Calculated properties

Crystal	Symmetry	System	Functional	Remark	Formation energy for E<sub>F</sub> in the middle of the band gap [eV]
GaCdPS	R3m	vacancy on the S sublattice (V<sub>S</sub>), in the growth environment that most promotes this defect	r²SCAN with HSE06 band edges	-	0.80
beta-TaON	-	S incorporated on the N sublattice (S<sub>N</sub>), in the growth environment that most promotes this defect	r²SCAN with HSE06 band edges	further charges may be stable	2.38
Sr<sub>2</sub>OCN<sub>2</sub>	R-3m	Sr self-interstitial (Sr<sub>i</sub>), in the growth environment that most promotes this defect	r²SCAN with HSE06 band edges	further charges may be stable	1.59
GaAl2P3	Cc	interstitial Al, in the growth that favours it most	r²SCAN with HSE06 band edges	further charges may be stable	3.57